Computed values

orthorhombic Ba₄TeSeH₄ (Cmmm)
functional: PBE0
volume of the unit cell (20 atoms): 511.6 Å³

orthorhombic WSe₂F₂ (Cmcm)
functional: r2SCAN+rVV10
remark: doubtful: two programs disagree under rev-vdW-DF2
volume of the unit cell: 454.6 Å³
number of formula units Z: 4